Calculated properties

calcium tungsten oxide (#13) | DFT-r2SCAN | electron effective mass at 19° from [10−1] 2.9 m₀ | effective electron mass in the b direction 3.1 m₀ | electron effective mass at 19° from [101] 14 m₀